{"formula": "Sr3WN4", "sg": "No. 114", "xc": "r2SCAN with independent particles and HSE06's gap, at 589 nm", "birefringence at 589 nm, if that lies below the direct gap": 0.058, "refractive index at 589 nm, if that lies below the direct gap": 2.43}
{"formula": "KCrVO6", "sg": "No. 2", "xc": "r2SCAN+rVV10", "shear modulus [GPa]": 18, "Young's modulus [GPa]": 46}